Simulation summary

compound; space group; functional; unit cell volume [Å³]; number of formula units Z
GeSiO4; P-421m; PET-OMat-S (machine-learned potential); 106.4; 2